Simulation summary

compound	symmetry	theory	result
trigonal InGaPAs	No. 156	PBE	unit cell volume 100.3 Å³; number of formula units Z 1
orthorhombic Mg8SeTe7	No. 25	r2SCAN+D3(BJ)-ATM	unit cell volume 516.7 Å³; number of formula units Z 1
orthorhombic TmAu3	No. 59	optB88-vdW	unit cell volume 156.8 Å³; number of atoms in the cell 8
BeCdSiO4	I-4	r²SCAN	unit cell volume (14 atoms) 158.8 Å³
L10 AuCu	No. 123	PBEsol	unit cell volume 28.43 Å³; number of atoms in the cell 2
orthorhombic Hg(OH)F	No. 19	r²SCAN	unit cell volume 204.3 Å³; number of formula units Z 4; volume per atom 12.77 Å³
orthorhombic WFe5Pt6	No. 65	r²SCAN	unit cell volume 338.9 Å³; number of atoms in the cell 24
orthorhombic Mg4La2PtCu	No. 38	r²SCAN	unit cell volume (16 atoms) 374.8 Å³
rhombohedral CdZn2S2Se	No. 160	PET-OMAD-S (machine-learned potential)	unit cell volume (hexagonal axes, 18 atoms) 395.2 Å³; volume per atom 21.95 Å³
cubic V6MoFe	No. 200	r²SCAN	unit cell volume 105.9 Å³; number of formula units Z 1
cubic Ga2NAs	No. 216	PBEsol	unit cell volume (64 atoms) 1087 Å³; volume per atom 16.98 Å³
HgZn3S4	P-43m	MS2	unit cell volume 168.8 Å³; number of formula units Z 1; volume per atom 21.11 Å³